DFT results

compound  theory  remark  electron barrier [eV]  hole barrier [eV]
ScPd3(100) contact to Ba2In2O5(100)  r²SCAN+rVV10 with HSE06 band edges  this method failed a lab check: a barrier's change between two metals on one substrate  0.49  1.69